Within HSE06, Ni₅S₄ (nickel sulfide) [I-42m] is found to have a sizes of the largest moments within atomic spheres (Ni) of 1.22 μB. CaMg₁₄FeO₁₆ (calcium magnesium iron oxide) [Pmmm] was studied in HSE06, where its sizes of the largest moments within atomic spheres (Fe) equals 3.37 μB. Within HSE06, K₃MgV₂F₉ (potassium magnesium vanadium fluoride) [P-3m1] is found to have a sizes of the largest moments within atomic spheres (V) of 2.27 μB. Within HSE06, CsBe₂VF₈ (cesium beryllium vanadium fluoride) [R-3] is found to have a sizes of the largest moments within atomic spheres (V) of 1.56 μB.